First-principles data

* AsTe2Y3 (P-3m1): HISS+SOC unit-cell volume (Z = 1) 164.4 Å³
* GdNaSe2 (R-3m): DFT (PBE) unit-cell volume (hexagonal axes, Z = 3) 319.4 Å³, volume per atom 26.62 Å³
* In2NPSc4Y2 (I4/mmm): r2SCAN meta-GGA unit-cell volume (20 atoms) 440.6 Å³
* MoSeTe (P63mc): DFT-LDA unit-cell volume 130.3 Å³, number of atoms in the cell 6
* CrF6La (R-3): r2SCAN meta-GGA unit-cell volume (hexagonal axes, Z = 3) 282.5 Å³
* SeZn (Cmc21): r²SCAN+SOC unit-cell volume (8 atoms) 182.1 Å³
* AlGa5P6 (Cm): DFT (PBEsol) unit-cell volume (Z = 2) 483.5 Å³
* CdZnS2 (I-42d): mBEEF unit-cell volume 361.7 Å³, number of atoms in the cell 16
* LaO3Y (R-3): WC unit-cell volume (hexagonal axes, Z = 6) 472.4 Å³
* 2H-NbS2: optB86b-vdW unit-cell volume (Z = 2) 113.8 Å³
* MoNTa (P4/nmm): r2SCAN meta-GGA unit-cell volume 73.98 Å³, number of atoms in the cell 6, volume per atom 12.33 Å³
* Hf3O8W (C222): LAK unit-cell volume (Z = 2) 331.5 Å³